formula  symmetry  functional  remark  result
Ag4Al3  Fmmm, #69  DFT-PBEsol  -  volume of the unit cell 450.9 Å³; number of atoms in the cell 28
HfTaC2  R3m, #160  PET-OMAD-S (machine-learned potential)  -  cell volume (hexagonal axes, 12 atoms) 175.8 Å³; volume per atom 14.65 Å³
Y2Re3NiSi4  P-4m2, #115  hybrid DFT (HSE06)  -  conventional cell volume 163.9 Å³; number of atoms in the cell 10
AlSiNTe2  P3m1, #156  r2SCAN+rVV10  -  unit cell volume 129.8 Å³; number of formula units Z 1
chalcopyrite CuBSe2  -  DFT (r2SCAN)  -  unit cell volume 270.2 Å³; number of atoms in the cell 16
manganese disulfide (MnS2)  R-3m, #166  rev-vdW-DF2  -  cell volume V (hexagonal axes, 18 atoms) 311.9 Å³
Ba23Sr8AgO32  P4/mmm, #123  r2SCAN0  -  conventional cell volume 1270 Å³; number of atoms in the cell 64
CsHfTa16Bi2  P4mm, #99  r2SCAN+rVV10  -  volume of the unit cell 404.8 Å³; number of atoms in the cell 20; volume per atom 20.24 Å³
silicon-I  -  DFT-PBE  -  unit-cell volume 163.5 Å³; number of atoms in the cell 8; volume per atom 20.43 Å³
SbBP2  P3m1, #156  DFT-PBE  -  conventional cell volume (4 atoms) 78.39 Å³
Fe4Ni5  I4/m, #87  DFT (r2SCAN)  -  volume of the conventional unit cell (18 atoms) 201.3 Å³
Zr2Tl3C  P6_3/mmc, #194  DFT (r2SCAN)  -  cell volume V (12 atoms) 268.4 Å³
Cr4In  I4/m  r2SCAN-L  not the ground state; doubtful  conventional cell volume (10 atoms) 130.5 Å³; volume per atom 13.05 Å³
PuBr2  P-3m1, #164  r2SCAN+rVV10  -  volume of the unit cell 91.20 Å³; number of formula units Z 1; volume per atom 30.40 Å³
In2ZrBr2I4  C2/m, #12  DFT (r2SCAN)  -  conventional cell volume 699.1 Å³; number of formula units Z 2
SrI2  Pbca  DFT (r2SCAN)  -  cell volume V (24 atoms) 1025 Å³; volume per atom 42.69 Å³
RbAc6P5Te2  P63/mmc  hybrid DFT (HSE06)  -  unit cell volume (Z = 2) 955.4 Å³
ordered Zr0.5Ti0.5O2  I-4m2, #119  r2SCAN+rVV10  -  conventional cell volume (12 atoms) 153.4 Å³; volume per atom 12.78 Å³
LiCdRuF6  P-31c  DFT (r2SCAN)  -  volume of the unit cell 223.6 Å³; number of atoms in the cell 18; volume per atom 12.42 Å³
pyrite-type osmium ditelluride  -  r2SCAN0  -  cell volume V (12 atoms) 260.8 Å³
CdZnSeTe  P3m1, #156  Stillinger-Weber (force field)  -  volume of the unit cell 111.3 Å³; number of formula units Z 1
LuScSi2O7  C2, #5  DFT-PBEsol  -  unit cell volume (22 atoms) 262.4 Å³
Mg7In5  C2/m, #12  DFT (r2SCAN)  -  unit cell volume 553.9 Å³; number of formula units Z 2; volume per atom 23.08 Å³
ordered SrSnV2W0.5Mo0.5O11  P1, #1  DFT (r2SCAN)  -  conventional cell volume 467.2 Å³; number of atoms in the cell 32; volume per atom 14.60 Å³
CsIrF6  I-4m2  DFT (r2SCAN)  -  unit cell volume 353.3 Å³; number of formula units Z 2; volume per atom 22.08 Å³
KNa  Pm-3m, #221  PET-OMat-S (machine-learned potential)  -  unit cell volume 108.2 Å³; number of formula units Z 1; volume per atom 54.09 Å³
Ti2SnN  R3m, #160  hybrid DFT (HSE06)  -  unit cell volume (hexagonal axes) 169.0 Å³; number of atoms in the cell 12
KHg2AlS4  I222, #23  PET-MAD-S 1.6 (machine-learned potential)  -  unit-cell volume 417.5 Å³; number of atoms in the cell 16; volume per atom 26.09 Å³
Mn2NiCuSb2  P-4m2, #115  SevenNet-0 (machine-learned potential)  -  cell volume (Z = 1) 109.0 Å³
Rb2Ti2Se5  C2/c, #15  r2SCAN+rVV10  -  cell volume (36 atoms) 1022 Å³
LiCrSiO4  Imma, #74  r2SCAN+U  -  cell volume V (28 atoms) 256.8 Å³
α-quartz beryllium fluoride  -  DFT-PBE  doubtful  unit cell volume (9 atoms) 106.9 Å³; volume per atom 11.87 Å³